First-principles data

According to hybrid DFT (HSE06), a Zr substitutional on La in orthorhombic La3CuO2S3 [Pnma, no. 62] (site 4c at 0.29 0.25 0.39) (remark: further charges may be stable) has a transition level above valence band (+1/0) of 1.80 eV and a transition level below conduction band (+1/0) of 0.03 eV. According to DFT (r2SCAN), tetragonal Co2Ga [I4/mmm, no. 139] (remark: metallic, and in good metals electrons carry most of the heat) has a bulk over shear modulus of 2.51, a longitudinal sound speed of 5.27 km/s, a transverse sound speed of 2.69 km/s, a mean sound speed of 3.01 km/s, a Debye temperature of 395 K and a minimum lattice thermal conductivity of 1.1 W/(m K). At the r²SCAN with HSE06 band edges level, a S substitutional on O in β-trilithium phosphate (site 4b at 0.21 0.69 0.4) shows a zero phonon line (electron capture at charge +1) of 6.62 eV, a relaxation energy (electron capture at charge +1) of 1.18 eV, a mean phonon energy (electron capture at charge +1) of 81 meV, a lower bound on the Huang Rhys factor (electron capture at charge +1) of 14.5, a classical barrier to nonradiative capture (electron capture at charge +1) of 6.29 eV and an emission peak if radiative (electron capture at charge +1) of 5.44 eV. According to DFT (r2SCAN), tetragonal Fe2AlSi [P4/mmm, no. 123] (-1.2% biaxial strain in the (100) plane) has a calculated band gap of 0.00 eV. At the r²SCAN+rVV10 level, amorphous C57Si24B13H6 at 2.002 g/cm³ (remark: a learned potential made the glass; this method failed its lab check; its conductivities tend to be low) shows a Allen-Feldman thermal conductivity at 300 K of 0.898 W/(m K) and a thermal diffusivity at 300 K of 0.535 mm²/s. According to r²SCAN+rVV10, monoclinic neptunium tetrachloride [C2/m, no. 12] has a nearest neighbours (Np–Cl) of 2.48 Å. At the DFT (r2SCAN) level, orthorhombic LaPt2Au3 [Imm2, no. 44] shows a states at Fermi level with spin-orbit coupling of 0.19 per eV per atom. According to DFT-PBEsol, trigonal InBAl2N4 [P3m1, no. 156] (remark: without LO-TO splitting) has a highest zone-center phonon frequency of 1140 cm⁻¹. According to DFT (r2SCAN), tetragonal TiNb4Zn [P4/mmm, no. 123] has a mean Bader charge (Ti) of 0.85 e, a mean Bader charge (Nb) of -0.05 e and a mean Bader charge (Zn) of -0.65 e. At the r²SCAN+rVV10 with HSE06 band edges level, MoTe2 on PtTe2 (remark: this method failed a lab check: barrier for holes) shows a hole barrier from the lower sheet into the upper of 0.606 eV. At the r²SCAN+rVV10 shifted to the HSE06 gap level, orthorhombic RbNa2I3 [Immm, no. 71] shows a refractive index at 589 nm (along a) of 1.79, a refractive index at 589 nm (along b) of 1.81 and a refractive index at 589 nm (along c) of 1.81. According to hybrid DFT (HSE06), CaCuF4 [I4/mcm] has a calculated band gap of 5.62 eV. According to MGGAC, Mg2Zn4Se5Te [P3m1] has a hole mass (harmonic mean over directions) of 0.401 m_e. At the PBEsol+DMFT at 600 K with a fixed double counting, paramagnetic level, CoPd5Pb2Bi2Se4 [C2] (double counting: fixed, bands: pbesol, kelvin: 600) shows a paramagnet's gap by DMFT of 0.0 eV, a mass enhancement by DMFT of 1.40, an electronic heat capacity coefficient γ by DMFT, per formula unit of 14.5 mJ/(mol K²), a paramagnet's largest lasting local moment along one axis by DMFT of 0.52 μB and a largest instantaneous local moment along one axis by DMFT of 1.45 μB. Measurements on LuTaO4 (phase not stated) find a density of 9.75 g/cm³. At the DFT (r2SCAN) level, M'-lutetium tantalate [P2/c, no. 13] shows an energy above hull of 0.0 meV/atom, a cohesive energy of 7.47 eV/atom, a density of 9.77 g/cm³ and a formation energy with spin-orbit coupling of -3.519 eV/atom. At the r²SCAN+SOC level, tavorite-type lithium vanadium fluorophosphate shows a spin magnetisation of 0.27 T. According to HSE06+D3(BJ), Mo2Re2S7Se [P3m1] has a calculated band gap of 0.00 eV. At the DFT (r2SCAN) level, monoclinic Re3HS4 [C2/m, no. 12] shows a mean Bader charge (Re) of 0.98 e, a mean Bader charge (H) of -0.39 e and a mean Bader charge (S) of -0.63 e. According to DFT (r2SCAN), the (001) monoclinic Ca2RhNbO6 surface [P2_1/c, no. 14] (2 O termination above RhNb, from the bulk band edges) has a surface electron affinity of 3.89 eV. According to DFT (r2SCAN), cubic RhPdAgIn [F-43m, no. 216] has a permittivity at 633 nm (ε1) of -3.5 and a permittivity at 633 nm (ε2) of 17. According to DFT (r2SCAN), tetragonal Nb2RuB2 [P4/mnc, no. 128] has a vibrational free energy (50 K) of 61 meV/atom, a vibrational free energy (100 K) of 60 meV/atom, a vibrational free energy (200 K) of 51 meV/atom, a vibrational free energy (298 K) of 34 meV/atom, a vibrational free energy (600 K) of -55 meV/atom and a vibrational free energy (1000 K) of -230 meV/atom. According to DFT (r2SCAN), dilute-limit Ni incorporation in titanium mononitride (remark: it replaces Ti; with a chemical potential of -2.86 eV for the replaced atom) has a heat of solution from its element of 1.40 eV. According to r²SCAN+rVV10, a Ba2HfS4(001) [I4/mmm]/K2Te(111) [Fm-3m] junction has a work of separation of 0.39 J/m², a shortest distance across of 2.97 Å and an interface dipole of 0.98 eV. According to band alignment in G0W0 (on r²SCAN's bands), the (001) surface of Rb2Sn3O7 [Pnma] has a surface ionisation energy by G0W0 at the most stable face of 6.70 eV and a surface electron affinity by G0W0 of 2.54 eV. At the DFT (r2SCAN) level, orthorhombic LaTa4N6 [Cmcm, no. 63] shows a plasma frequency of 2.88 eV, a rms Fermi velocity of 4.47 ×10⁵ m/s, a resistivity times mean free path of 30.2 ×10⁻¹⁶ Ω m², a lowest plasma frequency of 1.28 eV, a highest plasma frequency of 4.65 eV and a resistivity times mean free path along best axis of 12.5 ×10⁻¹⁶ Ω m². According to r²SCAN+U, monoclinic ScV2O6 [Cm, no. 8] has a distance to the next valence band of its spin of 1.76 eV. According to r²SCAN+rVV10 with HSE06 band edges, Ti(10-11)/α-In2Se3 monolayer (octahedral In down) (remark: the sheet didn't stay whole; this method failed a lab check: a barrier's change between two contacts, against spectra) has an electron barrier of 0.104 eV and a hole barrier of 1.433 eV. According to DFT (r2SCAN), tetragonal RuTaO4 [I4_1md, no. 109] has a resistivity times mean free path along worst axis of 467 ×10⁻¹⁶ Ω m² and a spin polarisation of current of -100 %. At the DFT-PBEsol level, tetragonal YZnNiSn2 [I-4m2, no. 119] (on the lattice of YZnNiGe2) (remark: without LO-TO splitting) shows a highest zone-center phonon frequency of 301 cm⁻¹. At the DFT-PBEsol level, C15 TaV2 shows a density of states within about 0.2 eV of the Fermi level of 1.492 states/eV per atom. At the r²SCAN with hybrid band edges level, the amorphous Al0.7P0.3O1.31N0.33/GaN insulator-semiconductor interface (remark: a learned potential made the glass) shows a hole barrier of 0.644 eV. At the r²SCAN+rVV10 with HSE06 band edges level, Fm-3m BaO(100) on C2/m As2Te3(100) shows a valence offset (film less substrate) of -1.07 eV and a conduction offset (film less substrate) of 1.50 eV.